Computed values

With r2SCAN meta-GGA, we obtain for LuNa₂S₃ScSe (Pm) a unit cell volume of 172.5 Å³, a number of formula units Z of 1 and a volume per atom of 21.57 Å³.
With r2SCAN meta-GGA, we obtain for Er2Ni2In (P4/mbm) a unit cell volume of 190.7 Å³ and a number of formula units Z of 2.
With r2SCAN meta-GGA, we obtain for InTe (Pnnm) a volume of the unit cell (Z = 4) of 240.9 Å³.
Calculations on Al₂CoLaMg (P4/mmm) with SevenNet-l3i5 (machine-learned potential) yield a cell volume of 98.73 Å³ and a number of atoms in the cell of 5.
With r2SCAN+rVV10, we obtain for PtS₆SnZr (P3m1) a unit-cell volume (Z = 1) of 193.2 Å³.
Calculations on K3VO4 (Pnma) with r2SCAN meta-GGA yield a cell volume V (Z = 4) of 556.5 Å³.
Calculations on AlBN2 (Amm2) with PBE+D3(BJ) yield a cell volume V of 271.8 Å³ and a number of atoms in the cell of 24.
Calculations on Ca2TiPtO6 (I4/m) with r2SCAN meta-GGA yield a unit-cell volume (20 atoms) of 228.2 Å³ and a volume per atom of 11.41 Å³.
Calculations on γ′-Co₃Nb with PET-MAD-S 1.6 (machine-learned potential) yield a volume of the unit cell of 46.85 Å³, a number of atoms in the cell of 4 and a volume per atom of 11.71 Å³.
Calculations on Al₂HfSe₅ (P2₁/m) with r2SCAN+rVV10 yield a unit cell volume (Z = 10) of 1923 Å³.
Calculations on CrCuO₃ (Im3̄) with r2SCAN+U yield a conventional cell volume of 372.8 Å³, a number of atoms in the cell of 40 and a volume per atom of 9.320 Å³.
Calculations on Hg₃STe₃Zn (R3m) with DFT (PBEsol) yield a volume of the conventional unit cell (hexagonal axes) of 733.4 Å³, a number of formula units Z of 3 and a volume per atom of 30.56 Å³.
With DFT (PBEsol), we obtain for InTe₃ (R3m) a unit cell volume (hexagonal axes, 12 atoms) of 352.0 Å³.
Calculations on Ga3As2Sb (Imm2) with DFT (PBE) yield a volume of the conventional unit cell of 310.7 Å³, a number of formula units Z of 2 and a volume per atom of 25.89 Å³.
With r2SCAN meta-GGA, we obtain for GeSi5N8 (F-43m) a unit cell volume (56 atoms) of 476.3 Å³.
Calculations on Al₈Ni₄Sc (I4/mmm) with r2SCAN meta-GGA yield a cell volume V (Z = 2) of 358.0 Å³.